- LaIrP [I4_1md, No. 109]: PET-OMat-S (machine-learned potential) unit-cell volume (Z = 4) 251.0 Å³
- In2Al3GaP6 [Cm, No. 8]: GFN1-xTB (tight binding) unit-cell volume (24 atoms) 567.6 Å³
- B5N2SbPAs [Cm]: GGA-PBEsol unit-cell volume (20 atoms) 208.6 Å³, volume per atom 10.43 Å³
- Sn3SiGe4 [P3m1, No. 156]: GFN1-xTB (tight binding) unit-cell volume 215.9 Å³, number of formula units Z 1, volume per atom 26.98 Å³
- InNbO4 [P2/c]: MS2 unit-cell volume (12 atoms) 145.1 Å³
- Mo2HfCN2 [I4/mmm, No. 139]: PET-OMat-S (machine-learned potential) unit-cell volume 130.5 Å³, number of formula units Z 2
- AlCr2SeCl7 [Cm, No. 8]: r²SCAN+rVV10 unit-cell volume 485.8 Å³, number of formula units Z 2
- YLuTa2O8 [C2, No. 5]: MACE-MPA-0 (machine-learned potential) unit-cell volume 295.8 Å³, number of atoms in the cell 24